CsF6RuTl (space group Imm2, #44) by r2SCAN => average Bader volume per Cs atom 37.4 Å^3, average Bader volume per Tl atom 32.0 Å^3, average Bader volume per Ru atom 10.6 Å^3, average Bader volume per F atom 16.3 Å^3
Cl8LiNpSn2 (space group P-1, #2) by r2SCAN+U => average Bader volume per Li atom 4.4 Å^3, average Bader volume per Np atom 21.6 Å^3, average Bader volume per Sn atom 24.0 Å^3, average Bader volume per Cl atom 33.9 Å^3
RbTlGa2Br8 (space group R-3) by r2SCAN+rVV10 => average Bader volume per Rb atom 30.8 Å^3, average Bader volume per Tl atom 33.8 Å^3, average Bader volume per Ga atom 12.6 Å^3, average Bader volume per Br atom 39.8 Å^3
K3PuSe4 (space group P2/c, #13) by r2SCAN+rVV10 => average Bader volume per K atom 22.1 Å^3, average Bader volume per Pu atom 20.0 Å^3, average Bader volume per Se atom 41.6 Å^3